crystal, method, remark, hole barrier from the lower sheet into the upper [eV]
Mo0.25W0.75Te2 on WSSe, r2SCAN+rVV10 with HSE06 band edges, this method failed a lab check: barrier for holes, -0.385
2D heterostructure ZrSeS/PtSeTe, r2SCAN+rVV10 with HSE06 band edges, "unreliable, as it has next to no gap; this method failed a lab check: barrier for holes", 1.210
MgBr2 on PtS2, r2SCAN+rVV10 with HSE06 band edges, this method failed a lab check: barrier for holes, 1.16
2D heterostructure LaOCl/SnS, r2SCAN+rVV10 with HSE06 band edges, this method failed a lab check: barrier for holes, 3.02